First-principles data

Crystal & Space group & Case & Functional & Remark & Electron effective mass m* [mₑ] \\
\hline
Ba6AsP3 & R3 & - & r2SCAN+rVV10 & - & 0.31 \\
C7H8O9PbS & P-1 & - & r2SCAN+rVV10 & - & 6.20 \\
Ga5P3Sb2 & I-4m2 & - & DFT (r2SCAN) & - & 0.10 \\
Ba2TaNO3 & Cmcm & - & DFT (r2SCAN) & doubtful & 0.32 \\
Li3BaFeN3 & R-3 & - & DFT (r2SCAN) & - & 3.60 \\
C12H16NiO2S8 & P-1 & - & LDA+U & doubtful & 2.36 \\
InVMo2O8 & P-3m1 & - & r2SCAN+U & - & 22.00 \\
MnTiV2O6 & P1 & - & r2SCAN+U & - & 5.90 \\
Cs3UNp2Se6 & C2/m & - & r2SCAN+rVV10 & - & 0.35 \\
Mg3Nb2O8 & C2/m & - & DFT (r2SCAN) & - & 4.30 \\
CH3NH3C4H5O6 & P1 & - & r2SCAN+rVV10 & - & 8.90 \\
C6H2B2Cl2O4 & P-1 & pressure: 2 GPa & r2SCAN+D3(BJ) & - & 1.54 \\
ScGaB2O6 & R-3 & - & TASK & doubtful & 2.15 \\
CsPbP & R3m & - & DFT (r2SCAN) & - & 0.30 \\
C14H16CdCl4N2 & P21/c & - & r2SCAN+rVV10 & - & 5.20 \\
KLiInAs & R3m & - & DFT (r2SCAN) & doubtful & 0.34 \\
Pb3Zn4Se7 & Cm & - & DFT-PBEsol & - & 0.68 \\
NaGaSi2O6 clinopyroxene & - & - & DFT (r2SCAN) & - & 0.44 \\
Sb2OSTe & C2/m & - & r2SCAN+D3(BJ)-ATM & - & 0.25 \\
Ga5P2AsSb2 & Imm2 & - & HLE17 & - & 0.04 \\
Ag3TlZrS4 & P-43m & -1% biaxial strain parallel to (001) & DFT-PBEsol & - & 0.59 \\
Rb4Sm3BiSe8 & R-3m & - & r2SCAN+rVV10 & - & 0.68 \\
C4Se6 & P2_1/c & - & PBEsol+D3(BJ) & - & 1.24 \\
fluoborite (Mg3(BO3)F3) & - & - & DFT (r2SCAN) & - & 0.52 \\